Compound; Symmetry; Case; Method; Remark; Result
La₆O₁₂Pt; R-3, #148; -; DFT (r2SCAN); -; "rms displacement at 298 K (La, c) 0.073 Å; rms displacement at 298 K (La, perpendicular to c) 0.074 Å; rms displacement at 298 K (Pt, c) 0.058 Å; rms displacement at 298 K (Pt, perpendicular to c) 0.061 Å; rms displacement at 298 K (O, c) 0.088 Å; rms displacement at 298 K (O, perpendicular to c) 0.091 Å"
NiO₆PtSr₂(11-20) surface; R-3, #148; t_film = 5.6 Å; DFT (LDA); doubtful: it includes the strain energy of another functional's geometry; surface energy 1.33 J/m²
C₁₂In; -; isolated sheet; DFT-PBEsol; -; formation energy 0.08 eV per atom
Cu₂V₃; I4/mmm, #139; -; DFT (r2SCAN); -; "field gradient Vzz (Cu) 0.34 ×10²¹ V/m²; field gradient's asymmetry (Cu) 0.36; quadrupole coupling size (Cu) 1.79 MHz; highest NQR line (Cu) 0.915 MHz"
Ga2Se3; P61; +0.5% biaxial strain in the (10-10) plane; DFT (r2SCAN); -; "hole mass (harmonic mean over directions) 0.616 m_e; energy relative to the unstrained cell 0.224 meV/atom; mean in-plane stress, positive in tension 0.422 GPa"
TbNiSb(100)/Ge(100) heterojunction; -; -; r²SCAN+rVV10 with HSE06 band edges; 4f levels left out; "valence offset (film less substrate) -0.178 eV; conduction offset (film less substrate) -0.401 eV"
CaCl₂·2H₂O; Pbcn, #60; -; r²SCAN and r²SCAN+rVV10; -; highest polar longitudinal frequency 3660 cm-1
Ir₂Si₂Y(001) surface; P4/nmm, #129; Y termination above Ir and, on the other side, Si termination above 2 Ir; DFT (r2SCAN); -; "mean surface energy 1.84 J/m²; mean tensile surface stress averaged over directions 0.7 N/m"
K₂N₃Re; Cmcm, #63; -; DFT (r2SCAN); -; "nearest neighbours (Re–N) 1.75 Å; nearest neighbours (K–N) 2.73 Å"
InSr₂Zn; P4/mmm, #123; -; DFT (r2SCAN); -; "plasma frequency 4.74 eV; rms Fermi velocity 6.40 ×10⁵ m/s; resistivity times mean free path 15.7 ×10⁻¹⁶ Ω m²; lowest plasma frequency 3.80 eV; highest plasma frequency 5.14 eV; resistivity times mean free path along best axis 14.1 ×10⁻¹⁶ Ω m²"
FeO₄Ti; I-4m2, #119; -; r²SCAN+U; -; "field gradient Vzz (Fe) 1.79 ×10²¹ V/m²; field gradient's asymmetry (Fe) 0.81; field gradient Vzz (Ti) 1.01 ×10²¹ V/m²; field gradient's asymmetry (Ti) 0.92; quadrupole coupling size (Ti) 6.02 MHz; highest NQR line (Ti) 1.17 MHz"
Ag(C₄H₄N₂)(NO₂); C2/c, #15; -; r²SCAN + SOC; -; "valence spin splitting 0.00 meV; valence spin splitting coefficient α 0.00 eV Å; conduction spin splitting 0.00 meV; conduction spin splitting coefficient α 0.00 eV Å"
FeHf₄Pd; P4/mcc, #124; -; DFT (r2SCAN); -; "mean Bader charge (Hf) 0.92 e; mean Bader charge (Fe) -2.04 e; mean Bader charge (Pd) -1.64 e"
As₄BeMgSi₂; I-4, #82; neutral Mg-on-Be antisite defect, pure-element reservoirs, 64-atom supercell; hybrid DFT (HSE06); doubtful: it includes the strain energy of another functional's geometry; formation energy -0.52 eV
F₈Ge₂Sn; -; neutral Sn-on-Ge antisite defect in a sheet, 33-atom host supercell; r²SCAN+rVV10; doubtful; ionization potential 7.12 eV
MnSn(BO3)2; R-3; -; r²SCAN+U and HSE06; -; static dielectric constant 9.1
C₂₀H₁₀Cl₂N₂O₂; P-1, #2; -; hybrid DFT (HSE06); -; calculated band gap 1.95 eV
Br₅CaKMn; C2/c, #15; -; r²SCAN+U+rVV10; -; "energy above hull 56 meV/atom; density 3.27 g/cm³"
Bi₂CuMnO₆; C2, #5; -; r²SCAN+U; -; "elastic constant (C11) 188 GPa; elastic constant (C12) 68.9 GPa; elastic constant (C13) 85.6 GPa; elastic constant (C22) 209 GPa; elastic constant (C23) 90.6 GPa; elastic constant (C33) 242 GPa"
Pt₃Sc₂Ti; Immm, #71; -; DFT (r2SCAN); -; volume 17.6 Å³ per atom
Au₂Ba₃Sb₂; C2/m, #12; -; r²SCAN+rVV10; -; "plasma frequency 2.54 eV; rms Fermi velocity 4.05 ×10⁵ m/s; resistivity times mean free path 36.6 ×10⁻¹⁶ Ω m²; lowest plasma frequency 1.19 eV; highest plasma frequency 3.03 eV; resistivity times mean free path along best axis 26.4 ×10⁻¹⁶ Ω m²"
HfNi₄Pd; F-43m, #216; -; DFT (r2SCAN); -; "reflectance (450 nm) 53 %; reflectance (550 nm) 59 %; reflectance (633 nm) 65 %; reflectance (650 nm) 66 %"
O₄PtSn; C2/m, #12; isolated sheet, 3L; optB86b-vdW; -; surface electron affinity 5.31 eV
r-BN; R3m, #160; sheared by +1.5% between the [1-100] and [11-20] axes; rVV10; -; mean electron effective mass 0.51 electron masses
Y2Ni3; Immm; -; DFT (r2SCAN); -; "colour CIELAB (L*) 81; colour CIELAB (a*) 1; colour CIELAB (b*) 2; colour CIELAB (C*) 2"
CdV2O4; I41/a; -; r²SCAN+U; -; "bulk over shear modulus 3.49; longitudinal sound speed 6.55 km/s; transverse sound speed 2.98 km/s; mean sound speed 3.36 km/s; Debye temperature 440 K; minimum lattice thermal conductivity 1.3 W/(m K)"
FeB-type HfSi; -; -; DFT (LDA); doubtful: it includes the strain energy of another functional's geometry; energy relative to the Cmcm structure -1.22 meV/atom
AgYIn2I6; R3; -; r²SCAN-L; doubtful: it includes the strain energy of another functional's geometry; formation energy -1.02 eV per atom
TlBi2MnO6; P1; -; r²SCAN+U; -; "energy above hull 78 meV/atom; density 9.01 g/cm³; formation energy with spin-orbit coupling -1.256 eV/atom"
Ca₂PtZn; P4/mmm, #123; -; DFT (r2SCAN); -; "colour CIELAB (L*) 86; colour CIELAB (a*) -5; colour CIELAB (b*) 15; colour CIELAB (C*) 16"
S₇TaTeW₃; P3m1, #156; Se incorporated on the S sublattice (site 3 of 7), 1 in every 28 substituted; r²SCAN+D3(BJ); -; "lattice constant a 3.251 Å; lattice constant c 25.19 Å; mean distance from the doped site to its 3 nearest neighbours 2.539 Å; change in volume per atom 0.380 %"
CaY3Ni14; R3m; -; DFT (r2SCAN); -; volume 13.8 Å³ per atom